First-principles data

* Heusler TiCo$_{2}$Al: DFT-PBEsol magnetic moment 0.24 μB/atom [experimental value: saturation moment per atom = 0.185 μB (L2_1 Heusler)]
* orthorhombic MnSn$_{2}$TaO$_{8}$ (space group No. 71): HSEsol magnetic moment 0.33 μB/atom
* triclinic Y$_{2}$CuGe$_{4}$O$_{12}$ (space group No. 2): DFT-r2SCAN magnetic moment 0.05 μB/atom
* EuPtGa (space group Pnma): DFT-r2SCAN magnetic moment 0.00 μB/atom